1. tetragonal Rb2MnGeTe4 (I-42m): r2SCAN+rVV10 closest Ge–Te contact distance 2.61 Å, closest Mn–Te contact distance 2.77 Å, NN Rb–Rb separation 3.56 Å
2. trigonal BiMgIO6 (P312): r2SCAN highest phonon frequency ω_max 746 cm^-1, maximum ωLO(Γ) 741 cm^-1, phonon band center 371 cm^-1, Debye temperature from the mean phonon frequency 712 K, zero-point vibrational energy 69.0 meV atom⁻¹
3. Sc2Zn4Al3 (Cmce): r2SCAN average volume per atom 17 Å^3/atom
4. Sr2Mo2N5 (Pmm2): r2SCAN free-carrier plasma energy without interband screening 2.16 eV, lowest bare plasma energy over all polarisations 1.75 eV, lowest-energy plasmon 0.96 eV, width of the transparent region above the plasmon frequency 0.00 eV, opaque-surface solar absorptance α_sol 72 %, daylight transmission at 10 nm thickness 58 %